Calculated properties

According to r2SCAN, HfZr2Mn9 (P3m1) has an E_hull of 36 meV atom⁻¹, a cohesion energy of 4.00 eV/atom, a DOS at the Fermi level of 0.71 per eV per atom, a Sommerfeld parameter γ from the bare DOS at E_F of 20.0 mJ/(mol K²), a density of 7.42 g/cm^3 and an E_form (SOC) of -0.098 eV/atom.